DFT results

* Ga5InSb4As2 (P1): PET-OMat-S (machine-learned potential) cell volume (Z = 1) 346.0 Å³, volume per atom 28.84 Å³